Compound; Symmetry; Method; Result
Sc2GeTe4; Fd-3m; DFT (LDA); "unit cell volume (56 atoms) 1715 Å³; volume per atom 30.62 Å³"
B20 PtAl; P2_13; DFT-HSE06; "unit cell volume 115.6 Å³; number of formula units Z 4"
Ga3Al3TeSe2S3; P31m; MACE-MPA-0+D3(BJ) (machine-learned potential); unit cell volume (Z = 1) 293.2 Å³
KHfTe2; R3m; DFT-PBEsol; "unit cell volume (hexagonal axes) 358.2 Å³; number of atoms in the cell 12"
VPSe3 (vanadium phosphorus triselenide); Cmc2_1; DFT-r2SCAN; unit cell volume (40 atoms) 945.2 Å³
K2Li2TiTe4; C222; DFT-r2SCAN; unit cell volume (Z = 2) 601.6 Å³
CeAu2Si2; I4/mmm; DFT-r2SCAN; "unit cell volume 191.2 Å³; number of formula units Z 2"
Cu3Zn; P4/mmm; DFT-r2SCAN; unit cell volume (4 atoms) 47.77 Å³
Ge2SiN4; Pm; DFT-PBEsol; unit cell volume (14 atoms) 163.7 Å³
CaYIr2; P4/mmm; DFT-r2SCAN; "unit cell volume 78.92 Å³; number of formula units Z 1; volume per atom 19.73 Å³"
Mg3Sb2 (trimagnesium diantimonide); P-3m1; PBE+D4; unit cell volume (5 atoms) 131.7 Å³
Ga2PN; P4/mmm; GAM; "unit cell volume 55.31 Å³; number of atoms in the cell 4"
Hf2Si (dihafnium silicide); I4/mcm; DFT-r2SCAN; "unit cell volume 222.3 Å³; number of atoms in the cell 12"
PtNiCu2; P4/mmm; DFT (LDA); unit cell volume (Z = 1) 47.13 Å³
YVO4; P4/nbm; TM; unit cell volume (12 atoms) 140.5 Å³
Cu2CdSiSTeSe2; Cm; DFT-PBEsol; "unit cell volume 356.1 Å³; number of atoms in the cell 16"
CaPdCl5; C2/c; DFT-r2SCAN; "unit cell volume 717.5 Å³; number of formula units Z 4"
Sr2Mg2Zn3AuGa4; Cm; DFT-r2SCAN; "unit cell volume 499.0 Å³; number of atoms in the cell 24; volume per atom 20.79 Å³"
C4H10N2Se4; P2_1/c; HSE06+D3(BJ); unit cell volume (Z = 2) 466.6 Å³
Co4SbAs3S4; P1; r2SCAN+rVV10; "unit cell volume (12 atoms) 177.2 Å³; volume per atom 14.76 Å³"
c-hafnium(IV) oxide; -; DFT-PBE; "unit cell volume 129.3 Å³; number of formula units Z 4"
LaRu; Pnma; DFT-r2SCAN; unit cell volume (Z = 4) 205.1 Å³
wurtzite gallium monoarsenide; -; DFT (LDA); unit cell volume (4 atoms) 88.23 Å³
RhPtCuAl6; P4mm; MACE-MPA-0 (machine-learned potential); "unit cell volume (9 atoms) 153.0 Å³; volume per atom 17.00 Å³"